Computed values

- GeMo2N4 (Pc, #7): r²SCAN volume of the unit cell (56 atoms) 631.1 Å³, volume per atom 11.27 Å³
- RbTlZnI4 (P2_1/m, #11): r2SCAN+rVV10 volume of the unit cell (14 atoms) 562.8 Å³